Crystal & Symmetry & Theory & Result \\
\hline
Ba$_3$Ca & #225 & PBEsol & unit cell volume 848.1 Å³; number of formula units Z 4 \\
In$_3$GaTe$_2$SeS & #8 & MACE-MPA-0+D3(BJ) (machine-learned potential) & unit cell volume 488.1 Å³; number of formula units Z 2 \\
vacancy-ordered double perovskite Cs$_2$SnI$_6$ & - & PBE & unit cell volume 1747 Å³; number of formula units Z 4 \\
MgPbBr$_4$ & #10 & r²SCAN+rVV10 & unit cell volume (6 atoms) 184.9 Å³ \\